Simulation summary

Q: What does DFT (r2SCAN) give for cubic Mg3O4Zn [Pm-3m, No. 221]?
A: The bulk modulus is 173 GPa.

Q: What does DFT (r2SCAN) give for hexagonal FeGa2Hf6 [P-62m, No. 189]?
A: The net moment is 0.0 μB per atom.

Task: estimate the DFT-PBEsol result for the (11-20) surface of trigonal Br6NaRbTe [P312, No. 149] (11.0 Å thick layer).
Answer: surface electron affinity 5.2 eV

Q: What does DFT (r2SCAN) give for Cs3AsO4 [Pnma]?
A: The electron Frohlich coupling is 3.76, the electron polaron binding is 111 meV, the electron polaron mass is 1.0 m_e, the hole Frohlich coupling is 12.4 and the mean longitudinal polar phonon is 28 meV.

Task: estimate the r²SCAN+U result for CaLaMnMoO6 [Pc].
Answer: mean on site force constant (Ca) 106 N/m, mean on site force constant (La) 182 N/m, mean on site force constant (Mn) 147 N/m, mean on site force constant (Mo) 473 N/m and mean on site force constant (O) 164 N/m

Q: What does r²SCAN+U+rVV10 give for monoclinic GeI4V [C2/m, No. 12]?
A: The magnetisation is 0.17 T.

Task: estimate the DFT (r2SCAN) result for Pt9In2Ga [P4/mmm].
Answer: states at the Fermi level per eV per atom of its element (Pt 5d) 0.82, states at the Fermi level per eV per atom of its element (In 5s) 0.17, states at the Fermi level per eV per atom of its element (In 5p) 0.10, states at the Fermi level per eV per atom of its element (Ga 4s) 0.13 and states at the Fermi level per eV per atom of its element (Ga 4p) 0.12

Task: estimate the hybrid DFT (HSE06) result for B on Ga's site next to Si on Ga's site in wurtzite GaN [P63mc].
Answer: binding energy (positive if they attract) (Fermi level at the valence band's top) -0.12 eV, binding energy (positive if they attract) (Fermi level at mid-gap) -0.07 eV, binding energy (positive if they attract) (Fermi level at the conduction band's bottom) -0.07 eV and binding energy (positive if they attract) (between neutral defects) -0.07 eV

Q: What does DFT (r2SCAN) give for orthorhombic Mg5Rh6V [Cmmm, No. 65]?
A: The volume is 14 Å³ per atom.

Task: estimate the DFT (r2SCAN) result for tetragonal Au2FeRh [P4mm, No. 99].
Answer: permittivity at 633 nm (ε1) -8.0 and permittivity at 633 nm (ε2) 23

Q: What does r²SCAN+rVV10 give for non-crystalline Ge11As30Te43S16 (at.%) (remark: a learned potential made the glass)?
A: The electronic dielectric constant is 12.6 and the static dielectric constant is 19.4.

Task: estimate the r²SCAN+U result for trigonal B2GeMnO6 [P312, No. 149].
Answer: energy of formation -2.2 eV per atom

Q: What does hybrid DFT (HSE06) give for trigonal AsCsO8P2 [P-3, No. 147]?
A: The calculated least direct gap is 5.60 eV and the calculated band gap with spin-orbit coupling is 5.46 eV.

Task: estimate the Slack's formula on r²SCAN's elastic constants result for monoclinic Ag2B2S3Se [C2, No. 5].
Answer: lattice thermal conductivity at 300 K by Slack's formula 1.69 W/(m K)

Task: estimate the r²SCAN+rVV10 result for the (01-15) surface of HgCdTe2 [R3m] (remark: may be polar).
Answer: surface energy 0.4 J/m²

Task: estimate the hybrid DFT (HSE06) result for C on Si's site next to Ga on Si's site in 4H-SiC [P63mc].
Answer: binding energy (positive if they attract) (C_Si(0) + Ga_Si(0) → C_Si–Ga_Si(0)) 0.29 eV and binding energy (positive if they attract) (C_Si(0) + Ga_Si(-1) → C_Si–Ga_Si(-1)) 0.07 eV

Q: What does r²SCAN+U give for YMnO3 [P21/c]?
A: The distance to the next valence band of its spin is 0.01 eV.

Task: estimate the r²SCAN+SOC result for V5Se2S6 [C2/m].
Answer: spin magnetisation 0.44 T

Task: estimate the DFT-PBEsol result for PtSiS [P213].
Answer: bulk modulus 167 GPa

Q: What does DFT (r2SCAN) give for orthorhombic CuPt6Rh5 [Immm, No. 71]?
A: The magnetisation is 0.32 T and the spin polarisation at Fermi level is 4 %.

Task: estimate the EAM (force field) result for cubic Co4FeZr [F-43m, No. 216].
Answer: shear modulus (Hill average) 71.97 GPa, Young's modulus (Hill average) 192.2 GPa, elastic constant C11 264.2 GPa, elastic constant C12 159.4 GPa, elastic constant C44 89.03 GPa and Poisson's ratio (Hill average) 0.335

In experiments on Ba3Cu2O4Cl2 (Pmma), the density is 5.44 g/cm³ (single crystal, 127 K, X-ray density, single-crystal X-ray diffraction).
Task: estimate the DFT (r2SCAN) result for Ba3Cu2O4Cl2 [Pmma].
Answer: energy above hull 0.0 meV/atom, cohesive energy 4.72 eV/atom and density 5.35 g/cm³

Q: What does DFT (r2SCAN) give for CdAl4Sb4S [R3m]?
A: The mean electron mass is 0.17 electron masses.

Task: estimate the DFT (r2SCAN) result for tetragonal Ge3MgPd4Y2 [P-4m2, No. 115].
Answer: unscreened plasma energy of free electrons 4.06 eV, least unscreened plasma energy over polarisations 3.25 eV, lowest plasmon 14.60 eV, plasmonic quality −ε1/ε2 at 633 nm 0.44, sunlight absorbed by an opaque piece 39 % and daylight through a 10 nm film 42 %